Q: What does r²SCAN+rVV10 give for AlNaS2 (No. 140)?
A: The density is 2.42 g/cm³, the energy above competing phases is 31 meV/atom and the cohesive energy is 4.14 eV/atom.

Task: estimate the r²SCAN+rVV10 result for ordered AgAlTe1.5S0.5 (No. 5).
Answer: density 5.15 g/cm³, energy above competing phases 37 meV/atom and cohesive energy 3.55 eV/atom

Q: What does r²SCAN+U give for Fe5Na2F12 (No. 2)?
A: The density is 3.64 g/cm³ and the energy above competing phases is 59 meV/atom.

Task: estimate the r²SCAN result for RbPaN2 (Imma) (no spin).
Answer: density 6.77 g/cm³ and cohesive energy 5.35 eV/atom

Task: estimate the r²SCAN result for YHf3N4 (P63/mmc).
Answer: density 11.56 g/cm³, energy above competing phases 17 meV/atom, cohesive energy 7.23 eV/atom and states at Fermi level 0.24 per eV per atom

Q: What does r²SCAN give for SrRa (No. 221)?
A: The density is 4.03 g/cm³, the energy above competing phases is 45 meV/atom, the cohesive energy is 1.58 eV/atom and the states at Fermi level is 1.31 per eV per atom.

Q: What does r²SCAN give for Mn11Fe8CoB19 (P1)?
A: The density is 6.72 g/cm³, the cohesive energy is 5.36 eV/atom and the states at Fermi level is 0.391 per eV per atom.

Task: estimate the r²SCAN+rVV10 result for BiPbTe4 (No. 164).
Answer: density 7.48 g/cm³ and cohesive energy 2.86 eV/atom

Q: What does r²SCAN give for thiospinel Co2ZnS4?
A: The density is 4.70 g/cm³ and the cohesive energy is 3.89 eV/atom.

Q: What does r²SCAN give for TlCs2SbF6 (No. 225)?
A: The density is 5.17 g/cm³, the energy above competing phases is 99 meV/atom and the cohesive energy is 3.67 eV/atom.

Q: What does r²SCAN give for Zr2CuC (P63/mmc)?
A: The density is 6.72 g/cm³, the cohesive energy is 6.17 eV/atom and the states at Fermi level is 0.67 per eV per atom.

Task: estimate the r²SCAN result for LiN2 (P63/mmc).
Answer: density 2.06 g/cm³, energy above competing phases -21 meV/atom, cohesive energy 4.00 eV/atom and states at Fermi level 0.35 per eV per atom

Task: estimate the GGA-PBEsol result for Pt (No. 225) (-3% biaxial strain parallel to (001)).
Answer: density 21.98 g/cm³, mean distance to the nearest neighbour 2.687 Å, shortest distance from Pt to its first shell of neighbours 2.687 Å, longest distance from Pt to its first shell of neighbours 2.789 Å and strain normal to the (001) plane 4.193 %
Experiment gives unstrained Pt (fcc, Fm-3m) a density of 21.4 g/cm³ (293 K).

Task: estimate the r²SCAN result for Pt2LuLi (No. 225).
Answer: density 14.01 g/cm³, energy above competing phases 28 meV/atom, cohesive energy 5.31 eV/atom and states at Fermi level 0.32 per eV per atom

Task: estimate the r²SCAN+rVV10 result for spinel In2CdO4.
Answer: density 6.99 g/cm³, energy above competing phases -7 meV/atom and cohesive energy 4.32 eV/atom
When it is measured, the density is 6.92 g/cm³ (spinel, powder).

Q: What does r²SCAN give for Zr4YSi3 (No. 63)?
A: The density is 5.53 g/cm³, the cohesive energy is 5.94 eV/atom and the states at Fermi level is 0.423 per eV per atom.

Task: estimate the r²SCAN result for BaC2N2 (No. 137).
Answer: density 2.91 g/cm³ and cohesive energy 5.78 eV/atom

Task: estimate the r²SCAN+rVV10 result for UAg2Cl6 (No. 147).
Answer: density 5.64 g/cm³, energy above competing phases 28 meV/atom and cohesive energy 3.74 eV/atom

Q: What does r²SCAN give for MoW2C3 (No. 194)?
A: The density is 13.24 g/cm³, the energy above competing phases is 85 meV/atom, the cohesive energy is 7.49 eV/atom and the states at Fermi level is 0.24 per eV per atom.

Q: What does r²SCAN give for Rh4LaH6 (No. 187)?
A: The density is 8.37 g/cm³, the energy above competing phases is 191 meV/atom, the cohesive energy is 3.81 eV/atom and the states at Fermi level is 0.44 per eV per atom.

Q: What does r²SCAN+rVV10 give for ZnRb2Br4 (No. 11)?
A: The density is 3.89 g/cm³, the energy above competing phases is -14 meV/atom and the cohesive energy is 2.95 eV/atom.

Task: estimate the r²SCAN result for Al2Ir2Nb2Li (No. 115).
Answer: density 9.33 g/cm³, energy above competing phases -12 meV/atom, cohesive energy 5.82 eV/atom and states at Fermi level 0.84 per eV per atom

Q: What does r²SCAN give for PbAgI3 (No. 12)?
A: The density is 5.64 g/cm³ and the cohesive energy is 2.45 eV/atom.

Task: estimate the r²SCAN+U result for schafarzikite-type CoAs2O4.
Answer: density 4.56 g/cm³ and energy above competing phases -13 meV/atom